First-principles data

ScHf3N4 (space group Pm-3m); Ziman's formula (on r2SCAN's electron-phonon coupling, with PBEsol's spin-orbit correction); (1/ρ)(dρ/dT) of the phonon-limited resistivity at 300 K in r2SCAN with any SOC correction 0.431 % per K
Pt5Te6 (space group R-3m), spin-orbit: if heavy; Ziman's formula (on r2SCAN's electron-phonon coupling, with PBEsol's spin-orbit correction); (1/ρ)(dρ/dT) of the phonon-limited resistivity at 300 K in r2SCAN with any SOC correction 0.347 % per K
Hf8N5 (space group P-4m2); Ziman's formula (on r2SCAN's electron-phonon coupling, with PBEsol's spin-orbit correction); (1/ρ)(dρ/dT) of the phonon-limited resistivity at 300 K in r2SCAN with any SOC correction 0.403 % per K
TaSn2 (space group P6_222), spin-orbit: if heavy; Ziman's formula (on r2SCAN's electron-phonon coupling, with PBEsol's spin-orbit correction); (1/ρ)(dρ/dT) of the phonon-limited resistivity at 300 K in r2SCAN with any SOC correction 0.349 % per K